Simulation summary

At the r²SCAN with HSE06 band edges level, the Zr_{i} defect in orthorhombic CaZrO3 (remark: further charges may be stable) shows a no. of unpaired electrons for defect charge +4 of 0.00, a no. of unpaired electrons for defect charge +2 of 0.00 and a no. of unpaired electrons for defect charge +1 of 1. At the r²SCAN+rVV10 level, Cu2Mn2WTe6 (space group P-421m, No. 113) shows a total magnetic moment per atom of 0.00 μB per atom. According to BLYP, the neutral V_{F} defect (4-fold site) in CsSrF3 (space group P4/mbm, No. 127) (40 atoms per supercell, pure elements as reference) (remark: doubtful: it includes the strain energy of another functional's geometry) has a formation energy of 7.26 eV. According to r²SCAN, Ba2Pt (space group P42/mnm, No. 136) has a real part of the relative permittivity at 633 nm of -4.7 and a dielectric loss factor ε″ at 633 nm wavelength of 8.4. According to r²SCAN+rVV10, a random alloy of MoS1.771Se0.229 (space group R3m) has a mixing enthalpy ΔH_mix of 0.7 meV per atom, an interaction parameter of mixing Ω_mix of 0.011 eV per shared site, a density of 5.15 g/cc and a relative volume deviation from Vegard's law of 0.2 %. At the r²SCAN level, ZrGeAs (space group P4/nmm, No. 129) shows a Zr 4d PDOS at E_F (states/eV/Zr atom) of 0.36, a Ge 4s PDOS at E_F (states/eV/Ge atom) of 0.026, a Ge 4p PDOS at E_F (states/eV/Ge atom) of 0.19, an As 4s PDOS at E_F (states/eV/As atom) of 0.012 and an As 4p PDOS at E_F (states/eV/As atom) of 0.29. According to r²SCAN+rVV10, an AgInAl4Te8(1 0 0) slab (space group C2, No. 5) (top layer Te (out of AlTe2), then AlTe (out of AlTe2) and Te) has an isotropic surface stress f (tensile positive) of 0.4 N/m. According to HSE06, Ba2InO3Br (space group P4/nmm) has a calculated minimum direct band gap of 3.80 eV and a calculated band gap with SOC of 3.27 eV. According to r²SCAN+U, schafarzikite-type MnSb2O4 has an average volume of manganese atoms by Bader partitioning of 9.6 Å3, an average volume of antimony atoms by Bader partitioning of 23.9 Å3 and an average volume of oxygen atoms by Bader partitioning of 14.5 Å3. According to r²SCAN, BiRhO3 (space group Cmcm) has a bulk modulus of 152 GPa. According to r²SCAN+rVV10 with HSE06 band edges, the Li_{Zn} defect in K4ZnAs2 (space group R-3m, No. 166) (at the chemical potential limit most favorable to the defect) (remark: further charges may be stable) has a formation energy (charge 0, Fermi level at VBM) of 0.58 eV and a formation energy (charge -1, Fermi level at VBM) of 1.59 eV. According to derived from r²SCAN and from the RPA on formation and cohesion (on r²SCAN's orbitals), Ti3TaC4 (space group Pm-3m) has a formation energy difference (RPA − DFT) of 0.044 eV per atom. At the r²SCAN level, TbRh2Si2 (space group I4/mmm) shows a n(Tb 5d) per atom summed over filled states of 2.2, an E_F-referenced center of mass of the occupied Tb 5d partial DOS of -2.97 eV, a n(Rh 4d) per atom summed over filled states of 8.4, an E_F-referenced center of mass of the occupied Rh 4d partial DOS of -3.46 eV, a n(Si 3p) per atom summed over filled states of 2.8 and an E_F-referenced center of mass of the occupied Si 3p partial DOS of -4.01 eV. At the r²SCAN with spin–orbit coupling level, KCuZrSe3 (space group Cmcm) (remark: The undoped crystal's own electrons and holes change the coefficient by 10 μV/K or more up to 10¹⁹ per cm³ at 600 K and up to 10¹⁹ at 900 K, and the second set's often at heavier doping and lower temperature too. Those values hang on the gap, and on giving electrons and holes the same relaxation time. r2SCAN usually makes a gap too narrow. HSE06 gives these bands a gap of 0.96 eV) shows a Seebeck tensor component S_cc at 300 K without doping of 814 μV/K, a Seebeck tensor component S_cc at 600 K without doping of 492 μV/K and a Seebeck tensor component S_cc at 900 K without doping of 376 μV/K. At the r²SCAN+rVV10 level, Ru4Si3(001) (Pnma) grown on ZnS(100) (F-43m) (remark: this method failed a lab check: work of separation) shows a work of separation W_sep of 1.82 J m-2. According to r²SCAN, a neutral W vacancy in D019 WIr3 (space group P63/mmc) (W-rich) has a formation energy of 2.26 eV. At the PET-OMat-S (machine-learned potential) level, Sc2CoIn (space group P4/mmm, No. 123) shows an E_f of -0.43 eV per atom. According to r²SCAN, Ca4Zn (space group I4/mmm, No. 139) has a volume per atom of 35.2 Å3/atom. According to r²SCAN+rVV10, RbHoSeS (space group R3m, No. 160) has an in-plane electron effective mass m*_ab of 0.46 m₀ and an electron mass parallel to the c-axis of 0.67 m₀. At the r²SCAN level, La8Pd5Pt (space group I-4) shows a DOS(E_F) (with SOC) of 1.03 per eV per atom. According to r²SCAN, ordered Zn0.5Hg0.5SnO3 (space group R3, No. 146) has a volume per atom of 12.0 Å3/atom. According to r²SCAN, La4Ir2Sn3Ge2 (space group C2/m, No. 12) has a Ge 4p PDOS at E_F (states/eV/Ge atom) of 0.28. According to r²SCAN, with independent particles, ThPd4 (space group Imma, No. 74) (gap: HSE06) has a thickness giving an optical density (OD) of 3 at a wavelength of 193 nm of 44 nm, a Re(ñ) of the film at 193 nm of 1.27 and a 193 nm k value of the film of 2.47. At the r²SCAN level, La4O4(Se2)(SeO3) (space group P-1, No. 2) shows a density of 5.80 g/cc, a formation energy ΔE_cp relative to the most competing phases of 46 meV per atom and a cohesive energy (E_coh) of 5.84 eV per atom. According to r²SCAN+U, Li2CrO3 (space group C2/c, No. 15) has an E above hull of 3 meV per atom and a density of 3.19 g/cc. According to r²SCAN+rVV10 with HSE06 band edges, the Nb4N5(100) (I4/m)/SrZnO2(101) (Pnma) interface (remark: this method failed a lab check: a barrier's change between two metals on one substrate) has a barrier height Φ_Bn of 0.59 eV and a barrier height Φ_Bp of 3.27 eV. At the HSEsol level, Bi2Te3-type In2Te3 (space group R-3m, No. 166) (-1.2% [0001] uniaxial strain) shows a calculated E_gap of 0.00 eV. Experiment gives unstrained In2Te3 (high-temperature, sphalerite, F-43m) a band gap of 1.04 eV (298 K). According to r²SCAN, BaRhZn2 (space group R3m) has a g(E_F) of 0.46 per eV per atom. According to PBEsol, CePO4 (space group P21/c, No. 14) has a total magnetic moment per atom of 0.17 μB per atom. At the r²SCAN level, WMo2Pt (space group P4/mmm, No. 123) shows an E_f of -0.04 eV per atom. According to r²SCAN+rVV10 shifted to the HSE06 gap, RbLiHgBr4 (space group P21/m, No. 11) has an absorption threshold for vertical transitions at α = 1 μm⁻¹ of 3.33 eV, a calculated E_onset − E_g of 0.03 eV, an absorption threshold for vertical transitions at α = 10 μm⁻¹ of 3.76 eV, an α at 589 nm (direct transitions only) of 0.00 per μm and an ideal PCE at 0.5 μm absorber thickness (direct transitions only) of 2.0 %. At the r²SCAN level, Y10Ga3Bi3 (space group P-62m, No. 189) shows a g(E_F) of 0.47 per eV per atom.